Fe73B16Cr6Si5 metallic glass by r²SCAN (remark: a learned potential made the glass) => density 7.145 g/cm³, mean coordination 12.2, mean bond length 2.503 Å, formation energy 0.0431 eV/atom
KGd3O2NI3 (space group Fmmm, no. 69) by HSEsol => net magnetic moment 0.0 μB per atom
Nb6WIr (space group Amm2, no. 38), neutral niobium vacancy (site 2 of 4), supercell size: 32 atoms by HSE => density of states within about 0.4 eV of the Fermi level 0.581 states/eV per atom
InAsTe3 (space group Cmc21) by rev-vdW-DF2 => volume 30 Å³ per atom